Calculated properties

SrAg2O3 (Pmmn); r2SCAN; energy above hull: 73 meV/atom; cohesive energy: 3.81 eV/atom; states at Fermi level: 0.24 per eV per atom; unenhanced Sommerfeld coefficient: 3.36 mJ/(mol K²); density: 6.33 g/cm³
barium indium germanide (Ba3In4Ge4) (#71); r2SCAN; energy above hull: 119 meV/atom; cohesive energy: 3.30 eV/atom; states at Fermi level: 0.28 per eV per atom; unenhanced Sommerfeld coefficient: 7.3 mJ/(mol K²); density: 6.09 g/cm³